First-principles data

| Compound | Symmetry | Theory | Result |
|---|---|---|---|
| AuIn4 | C2/m | GGA-PBEsol | unit cell volume 238.1 Å³; number of atoms in the cell 10 |
| Tb4GaS3 | Pm-3m | r²SCAN | unit cell volume 178.7 Å³; number of formula units Z 1 |
| YSeBr | Pmmn | r²SCAN+D4 | unit cell volume (Z = 2) 187.1 Å³ |
| WCuNi2 | I-4m2 | PET-OMat-S (machine-learned potential) | unit cell volume (Z = 2) 97.68 Å³; volume per atom 12.21 Å³ |
| NbIrB | Pnma | r²SCAN | unit cell volume 150.6 Å³; number of formula units Z 4 |
| Sr2NiAuP2 | P-6m2 | r²SCAN | unit cell volume 129.9 Å³; number of atoms in the cell 6; volume per atom 21.65 Å³ |
| Ti3C2Ge MAX phase | - | PET-OMat-S (machine-learned potential) | unit cell volume (12 atoms) 148.9 Å³ |
| Cd2SnSiSb4 | I-42m | r²SCAN+SOC | unit cell volume 521.8 Å³; number of atoms in the cell 16; volume per atom 32.61 Å³ |